DFT results

formula	space group	theory	real relative permittivity (n² − k²) at 633 nm	imaginary part of the dielectric function at 633 nm
YSc3Au4	R-3m	r2SCAN	-3.9	7.2
ScMg2Pt9	P4/mmm	r2SCAN	2.8	23